Computed values

Formula & Space group & Functional & Remark & Result \\
\hline
InOY3 & Pm-3m & HSE12s & - & cell volume 108.2 Å³; number of formula units Z 1 \\
CsF3Tl & Fm-3m & r2SCAN & - & cell volume (40 atoms) 878.4 Å³; volume per atom 21.96 Å³ \\
CdTe2Zn & I-42d & PBEsol & - & cell volume 490.3 Å³; number of formula units Z 4 \\
Ba2MgZn2 & C2/c & r2SCAN & - & cell volume 652.0 Å³; number of atoms in the cell 20 \\
Hg3S2Te & Cc & PBEsol & - & cell volume (Z = 4) 678.7 Å³ \\
Co4Ir3Rh & R3m & PET-OMat-S (machine-learned potential) & - & cell volume (hexagonal axes) 310.7 Å³; number of formula units Z 3 \\
HfAg3 & P4/nmm & PET-MAD-S 1.6 (machine-learned potential) & - & cell volume 148.2 Å³; number of atoms in the cell 8 \\
Ge3Te4 & R-3m & rev-vdW-DF2 & - & cell volume (hexagonal axes) 581.3 Å³; number of formula units Z 3; volume per atom 27.68 Å³ \\
GaIn5P6 & P-4m2 & PBE & - & cell volume (Z = 1) 305.6 Å³; volume per atom 25.47 Å³ \\
CaMgAlPN4 & P31 & r2SCAN & - & cell volume (24 atoms) 274.1 Å³ \\
Pb5OS4 & I4/mmm & LDA & - & cell volume 459.1 Å³; number of formula units Z 2; volume per atom 22.95 Å³ \\
Ag3Cl8CuNa3 & C2/m & r2SCAN+U & - & cell volume 679.8 Å³; number of formula units Z 2 \\
Li2MnCoO3 & P212121 & PBE+U & - & cell volume 306.0 Å³; number of atoms in the cell 28; volume per atom 10.93 Å³ \\
CuZr3N4 & I4/mmm & r2SCAN+D3(BJ)+SOC & - & cell volume (16 atoms) 185.7 Å³ \\
Ba2O6SnTi & Pmm2 & rigid-ion Morse (force field) & doubtful & cell volume 134.4 Å³; number of atoms in the cell 10; volume per atom 13.44 Å³ \\
NiTe5Zn3 & Cmc2_1 & r2SCAN+rVV10 & - & cell volume 936.4 Å³; number of formula units Z 4; volume per atom 26.01 Å³ \\